[r2SCAN+rVV10 shifted to the HSE06 gap] ordered Cs0.25Rb0.75I (Cmmm, #65): n∞ = 1.70, electronic dielectric constant = 2.88, index of refraction at 589 nm = 1.73, birefringence Δn at long wavelengths = 0.001, birefringence (λ = 589 nm) = 0.001, Abbe number Vd = 27
[r2SCAN shifted to the HSE06 gap] NaCr2PaO8 (I-4m2, #119): n∞ = 2.22, electronic dielectric constant = 4.93, index of refraction at 589 nm = 2.39, birefringence Δn at long wavelengths = 0.041, birefringence (λ = 589 nm) = 0.002, direct-transition absorption onset at α = 1 × 10⁴ cm⁻¹ = 2.53 eV
[r2SCAN+rVV10 shifted to the HSE06 gap] Rb2KUS4 (P2/m, #10): n∞ = 2.09, electronic dielectric constant = 4.36, index of refraction at 589 nm = 2.21, birefringence Δn at long wavelengths = 0.224, birefringence (λ = 589 nm) = 0.289, direct-transition absorption onset at α = 1 × 10⁴ cm⁻¹ = 2.74 eV
[r2SCAN shifted to the HSE06 gap] AgGaGeS4 (I-4, #82): n∞ = 2.38, electronic dielectric constant = 5.68, index of refraction at 589 nm = 2.51, birefringence Δn at long wavelengths = 0.059, birefringence (λ = 589 nm) = 0.059, Abbe number Vd = 14
[r2SCAN shifted to the HSE06 gap] Li2CaCdCl6 (R3, #146): n∞ = 1.74, electronic dielectric constant = 3.02, index of refraction at 589 nm = 1.76, birefringence Δn at long wavelengths = 0.010, birefringence (λ = 589 nm) = 0.010, Abbe number Vd = 42
[r2SCAN shifted to the HSE06 gap] SrZnOS (Cmcm, #63): n∞ = 2.12, electronic dielectric constant = 4.49, index of refraction at 589 nm = 2.19, birefringence Δn at long wavelengths = 0.151, birefringence (λ = 589 nm) = 0.170, Abbe number Vd = 24
[r2SCAN+rVV10 shifted to the HSE06 gap] K3Tl3HgBr8 (R-3m, #166): n∞ = 1.88, electronic dielectric constant = 3.52, index of refraction at 589 nm = 1.94, birefringence Δn at long wavelengths = 0.041, birefringence (λ = 589 nm) = 0.050, Abbe number Vd = 19
[r2SCAN+rVV10 shifted to the HSE06 gap] K3ScBr6 (P2_1/c, #14): n∞ = 1.74, electronic dielectric constant = 3.03, index of refraction at 589 nm = 1.78, birefringence Δn at long wavelengths = 0.006, birefringence (λ = 589 nm) = 0.007, Abbe number Vd = 27
[r2SCAN shifted to the HSE06 gap] RaSi7P10 (P1, #1): n∞ = 3.12, electronic dielectric constant = 9.72, index of refraction at 589 nm = 3.55, birefringence Δn at long wavelengths = 0.067, birefringence (λ = 589 nm) = 0.118, direct-transition absorption onset at α = 1 × 10⁴ cm⁻¹ = 1.73 eV
[r2SCAN+rVV10 shifted to the HSE06 gap] Cs2CdTiS4 (Fddd, #70): n∞ = 2.06, electronic dielectric constant = 4.26, index of refraction at 589 nm = 2.16, birefringence Δn at long wavelengths = 0.100, birefringence (λ = 589 nm) = 0.116, Abbe number Vd = 14
[r2SCAN+rVV10 shifted to the HSE06 gap] C20H16N2 (P21): n∞ = 1.87, electronic dielectric constant = 3.51, index of refraction at 589 nm = 1.96, birefringence Δn at long wavelengths = 0.180, birefringence (λ = 589 nm) = 0.226, Abbe number Vd = 12
[r2SCAN shifted to the HSE06 gap] TlCuTiSe3 (P2_1/m, #11): n∞ = 3.44, electronic dielectric constant = 11.8, index of refraction at 589 nm = 3.89, birefringence Δn at long wavelengths = 0.463, birefringence (λ = 589 nm) = 0.801, direct-transition absorption onset at α = 1 × 10⁴ cm⁻¹ = 1.05 eV